Calculated properties

MoW2NbS8 (P3m1) by rVV10 -> minimum optical phonon frequency ω_min at the Γ point (imaginary modes negative) 17.24 cm⁻¹
Ni2CaGe2 (I4/mmm) by DFT (r2SCAN) -> ρ_calc 6.15 g/cc, formation energy with respect to competing phases -43 meV per atom, E_coh 4.39 eV per atom, DOS(E_F) 0.59 per eV per atom
Ag2Pt2Ga (Immm) by DFT (PBEsol) -> formation enthalpy -0.18 eV per atom
zircon-type dysprosium vanadate, p-type conduction by r2SCAN+SOC -> Seebeck coefficient S at T = 600 K and doping concentration 1e+18 cm⁻³ 830 uV/K, Seebeck coefficient S at T = 600 K and doping concentration 1e+19 cm⁻³ 632 uV/K, Seebeck coefficient S at T = 600 K and doping concentration 1e+20 cm⁻³ 434 uV/K, Seebeck coefficient S at T = 600 K and doping concentration 1e+21 cm⁻³ 244 uV/K
Sn2In (I4/mmm) by DFT (r2SCAN) -> reflectance (λ = 450 nm) 87 %, reflectance (λ = 550 nm) 87 %, reflectance (λ = 633 nm) 86 %, reflectance (λ = 650 nm) 85 %
(001) BeCu2GeS4 surface (I-42m), a half layer of Cu termination above 2 S, from the bulk band edges by hybrid DFT (HSE06) -> valence band maximum below the vacuum level 5.03 eV
ZnCdPbO4 (Imma) by r2SCAN shifted to the HSE06 gap -> calculated absorption onset energy minus bandgap 0.81 eV, direct absorption edge (α = 10 μm⁻¹) 2.66 eV, α_direct at λ = 589 nm 2.2 per μm, ideal solar cell efficiency for a 0.5 μm thick absorber with direct absorption only 18.1 %
rhombohedral lithium tantalate, Mo hopping between interstitial positions, 2+ charge state, unpaired electrons: 2 by hybrid DFT (HSE06) -> ΔE_m for 3D migration 2.46 eV
scheelite-type rubidium periodate by DFT (r2SCAN) -> ab-plane hole mass 15 m_e, m*_h,∥c 25 m_e
La2IrPd3Ge4 (P4mm) by DFT (r2SCAN) -> ρλ figure of merit along the worst transport axis 46.7 ×10⁻¹⁶ Ω m²
CuNa4PoO6 (C2/c) by hybrid DFT (HSE06) -> calculated band-gap energy 2.30 eV
(110) GaLa3Se6 surface (Cmc2_1) by DFT (r2SCAN) -> valence band maximum below the vacuum level 4.95 eV